DFT results

| Crystal | Case | Method | Remark | Charge-state transition level (0/-) referenced to the VBM [eV] | Charge-state transition level (0/-) under the CBM [eV] |
|---|---|---|---|---|---|
| monoclinic O2Zr | Ca_Zr-Ca_Zr complex | DFT-HSE06 | the host may rearrange around Ca_Zr–Ca_Zr(0); the host may rearrange around Ca_Zr–Ca_Zr(-1) | 0.82 | 4.39 |